At the r²SCAN+U level, ZnNiAs2O7 (space group P2_1/c) shows a volume of the conventional unit cell (44 atoms) of 532.0 Å³.
According to r²SCAN+U+rVV10, K4VBr6 (space group Im-3m) has a unit cell volume (22 atoms) of 772.2 Å³.
At the PBEsol level, HfTa2N (space group P4/nmm) shows a unit-cell volume of 118.6 Å³, a number of atoms in the cell of 8 and a volume per atom of 14.82 Å³.
According to PBE, ordered In0.6Ga0.4P0.6Sb0.3As0.1 (space group Pm) has a volume of the unit cell (20 atoms) of 545.7 Å³.
At the r²SCAN+rVV10 level, Tl2ReTc3O16 (space group I-4) shows a volume of the conventional unit cell of 1312 Å³ and a number of formula units Z of 4.
According to r²SCAN, ordered CsLiCdTe1.5Se0.5 (space group C2) has a conventional cell volume (20 atoms) of 663.0 Å³.
According to PBE, ZrNbGe2Si2 (space group C2) has a conventional cell volume of 198.6 Å³, a number of atoms in the cell of 12 and a volume per atom of 16.55 Å³.
At the PBEsol level, RbAlF4 (space group P4/mbm) shows a unit cell volume (12 atoms) of 166.4 Å³.